DFT results

crystal  space group  system  theory  result
YZn/diamond (001) Schottky contact  -  -  r2SCAN meta-GGA  energy per unit interface area 1.97 J/m2
1T-zirconium(IV) sulfide  -  geometry optimized at the r²SCAN+rVV10 level  G0W0@r²SCAN  calculated min. direct gap 2.68 eV
Ag1 Po2 Sc1  P-3m1  -  r²SCAN+rVV10  VB1–VB2 splitting 0.00 eV
Be2 N3 P1  Cmc2_1  point defect Cu_i  r²SCAN with HSE06 band edges  E(3+/2+) - E_VBM 0.27 eV; E_CBM - E(3+/2+) 6.06 eV; E(2+/+) - E_VBM 1.12 eV; E_CBM - E(2+/+) 5.20 eV